First-principles data

Q: What does PBE0 give for B2NP (Pmn21) (at 3 GPa)?
A: The calculated lowest direct band-gap energy E_dir is 2.380 eV.

Q: What does DFT-LDA give for I_Se (next to 1 As and 1 Se) in As2Se5 (Fdd2) (1 in 20)?
A: The calculated ε(lowest unoccupied) − ε(highest occupied) is 0.000 eV.

Task: estimate the DFT (r2SCAN) result for LaMgPtAl (Cmc21).
Answer: volume-specific absorption cross-section σ_abs/V of a small sphere in H₂O (400–700 nm) 17 μm²/μm³ and volume-specific absorption cross-section σ_abs/V of a small sphere in H₂O (700–1350 nm) 5.9 μm²/μm³

Task: estimate the DFT (PBEsol) result for HfV2MoN2 (Imm2).
Answer: volume 11.7 Å³ per atom

Q: What does hybrid DFT (HSE06) give for Br_i in a-O0.6667Si0.3333 (remark: this method missed its lab check; a learned potential made the glass; HSE06 spreads holes too much in silica)?
A: The site-to-site standard deviation of the vertical transition level (+1 → 0) relative to the valence band maximum is 0.92 eV, the site-to-site standard deviation of the vertical transition level (0 → -1) relative to the valence band maximum is 0.10 eV and the site-to-site standard deviation of the vertical transition level (-1 → 0) relative to the valence band maximum is 0.54 eV.

Q: What does HSE06 with spin–orbit coupling give for the Zn0.3125Cd0.6875Se/Zn0.25Cd0.4375Mg0.3125S0.1875Se0.8125 interface (substrate: InP(001))?
A: The conduction-band offset (Zn0.25Cd0.4375Mg0.3125S0.1875Se0.8125 minus Zn0.3125Cd0.6875Se) is 0.341 eV, the valence-band offset (Zn0.3125Cd0.6875Se minus Zn0.25Cd0.4375Mg0.3125S0.1875Se0.8125) is 0.357 eV, the calculated bandgap of Zn0.3125Cd0.6875Se is 1.56 eV and the calculated bandgap of Zn0.25Cd0.4375Mg0.3125S0.1875Se0.8125 is 2.25 eV.

Q: What does r2SCAN+U and HSE06 give for perovskite TmCrO3?
A: The band center of the strongest IR absorption is 486 cm^-1, the band strength A of the most intense IR absorption is 591 km/mol, the ΣI_IR is 4243 km/mol and the maximum polar-mode LO frequency ωLO is 738 cm^-1.

Q: What does DFT (r2SCAN) give for ZrPd8Sn2 (C2/m)?
A: The ε″ (interband, 3 eV) is 15 and the ε″ (interband, 5 eV) is 7.1.

Q: What does DFT (r2SCAN) give for Rb2ScPu3O12 (C2)?
A: The magnetization is 0.18 T.

Q: What does DFT (r2SCAN) give for Sr5Ga2Sn (I4/mcm)?
A: The nearest-neighbour spacing d(Ga–Ga) is 2.49 Å, the NN Sr–Ga separation is 3.36 Å and the NN Sr–Sn separation is 3.57 Å.

Q: What does DFT (r2SCAN) give for LiTl2ScF6 (Fm-3m)?
A: The energy above the ground-state hull is 0.0 meV atom⁻¹, the cohesive energy is 4.63 eV atom⁻¹, the density is 6.59 g/cm^3 and the formation energy with SOC is -3.086 eV atom⁻¹.

Task: estimate the DFT (r2SCAN) result for CaZrRh2 (P4/mmm).
Answer: DOS at EF 0.38 per eV per atom

Q: What does r2SCAN+U give for CeOCl (P4/nmm) (at 300 K)?
A: The heat-carrier mean free path (median) is 11 nm, the thermal-conductivity-weighted median phonon group velocity is 2.5 km/s and the median τph (heat carriers) is 5.3 ps.

Task: estimate the r2SCAN+U result for SrNi2Fe(PO4)3 (Imma).
Answer: net magnetization 0.00 μ_B/atom

Task: estimate the DFT (r2SCAN) result for v_O^{×} (2-fold site) in hexagonal KLiSO4 (42-atom cell).
Answer: largest displacement magnitude among host-lattice atoms 0.343 Å

Q: What does r2SCAN+rVV10 give for a film of AgInS2 (110) on ZnGeAs2 (110)?
A: The work of separation per unit interface area is 1.40 J/m2, the shortest interfacial contact distance is 2.29 Å and the interface dipole barrier is 0.23 eV.